Simulation summary

[r2SCAN+rVV10] non-crystalline Al0.5Ca0.34B0.16O0.69N0.42 (remark: a learned potential made the glass): phonon entropy Sph (T = 300 K) = 1.90 k_B per atom, zero-point energy = 87.9 meV/atom
[r2SCAN+rVV10] non-crystalline Hf0.54Zr0.46O0.8N0.8 (remark: a learned potential made the glass): phonon entropy Sph (T = 300 K) = 2.39 k_B per atom, zero-point energy = 68.0 meV/atom
[r2SCAN+rVV10] non-crystalline In2O3–SnO2–ZnO–Al2O3 (52.8 mol% In2O3, 28.3 mol% SnO2, 14.2 mol% ZnO, 4.7 mol% Al2O3) (remark: a learned potential made the glass): phonon entropy Sph (T = 300 K) = 2.57 k_B per atom, zero-point energy = 63.2 meV/atom
[DFT-r2SCAN] amorphous Cu46Zr46Al8 (remark: a learned potential made the glass): phonon entropy Sph (T = 300 K) = 4.32 k_B per atom, zero-point energy = 28.7 meV/atom
[DFT-r2SCAN] a-Ni69La25P6 (remark: a learned potential made the glass): phonon entropy Sph (T = 300 K) = 4.51 k_B per atom, zero-point energy = 28.2 meV/atom
[r2SCAN+rVV10] non-crystalline ZnO–Al2O3–WO3–MgO (70.8 mol% ZnO, 12.4 mol% Al2O3, 11.2 mol% WO3, 5.6 mol% MgO) (remark: a learned potential made the glass): phonon entropy Sph (T = 300 K) = 2.48 k_B per atom, zero-point energy = 69.0 meV/atom
[r2SCAN+rVV10] non-crystalline SiO2–La2O3–B2O3–P2O5 (66.7 mol% SiO2, 14 mol% La2O3, 12.7 mol% B2O3, 6.7 mol% P2O5) (remark: a learned potential made the glass): phonon entropy Sph (T = 300 K) = 2.00 k_B per atom, zero-point energy = 99.0 meV/atom
[r2SCAN+rVV10] amorphous Nb60Hf33Te7 oxide (remark: a learned potential made the glass): phonon entropy Sph (T = 300 K) = 2.41 k_B per atom, zero-point energy = 70.0 meV/atom
[r2SCAN+rVV10] non-crystalline SiO2–SrO–La2O3 (74.7 mol% SiO2, 20 mol% SrO, 5.3 mol% La2O3) (remark: a learned potential made the glass): phonon entropy Sph (T = 300 K) = 2.07 k_B per atom, zero-point energy = 91.3 meV/atom
[r2SCAN+rVV10] non-crystalline SnO2–Ga2O3–MgO (77.2 mol% SnO2, 8.7 mol% Ga2O3, 14.1 mol% MgO) (remark: a learned potential made the glass): phonon entropy Sph (T = 300 K) = 2.31 k_B per atom, zero-point energy = 69.6 meV/atom
[r2SCAN+rVV10] amorphous Ti80Pb20 oxide (remark: a learned potential made the glass): phonon entropy Sph (T = 300 K) = 2.39 k_B per atom, zero-point energy = 69.3 meV/atom
[r2SCAN+rVV10] non-crystalline Se49S29As22 (remark: a learned potential made the glass): phonon entropy Sph (T = 300 K) = 4.79 k_B per atom, zero-point energy = 30.6 meV/atom